{"formula": "MgSiAsP", "sg": "I212121", "case": "Tm_Mg center", "xc": "r2SCAN with HSE06 band edges", "remark": "4f levels left out", "(+/0) CTL above the VBM [eV]": 1.85, "donor ionization energy (+/0) [eV]": 0.04}
{"formula": "Fe3V2", "sg": "I4/mmm", "xc": "r2SCAN", "shear modulus μ [GPa]": 96.8, "Young modulus [GPa]": 238, "ν": 0.23, "mass density [g/cm³]": 7.19, "modulus of hydrostatic compression [GPa]": 147, "universal anisotropy index A^U": 0.06}
{"formula": "Ga2AgMg2", "sg": "C2/m", "xc": "r2SCAN", "enthalpy of formation [eV atom⁻¹]": -0.13}
{"formula": "AlLa3O", "sg": "Pm-3m", "xc": "r2SCAN+rVV10", "lightness (L*)": 83, "a* coordinate in CIELAB color space": 4}
{"formula": "Nb3Zr", "sg": "Immm", "xc": "r2SCAN", "average Bader charge of Zr [e]": 0.83, "average Bader charge of Nb [e]": -0.28}
{"formula": "BaAl2O7B2", "sg": "R32", "case": "v_Ba center", "xc": "HSE06", "remark": "further charges may be stable", "(-/2-) CTL above the VBM [eV]": 1.30, "(-/2-) CTL below the CBM [eV]": 5.09}
{"formula": "Al4IrPt2Cu", "sg": "Cmmm", "xc": "r2SCAN", "enthalpy of formation [eV atom⁻¹]": -0.83}
{"formula": "K2UO4 (potassium monouranate)", "sg": "I4/mmm", "xc": "HSE06", "electronic dielectric constant": 3.25, "refr. index": 1.80, "birefringence": 0.165, "sub-gap reflectivity R": 0.082, "α_el [Å³ per formula unit]": 12.7}